Cu2PdSi (#69) / r2SCAN meta-GGA / cell volume (Z = 4) 200.6 Å³